Calculated properties

HSE06 gives SrYAuSe₃ (#12) a calculated Eg^dir of 0.58 eV, a calculated Eg^SOC of 0.52 eV and a calculated direct band gap with SOC of 0.52 eV.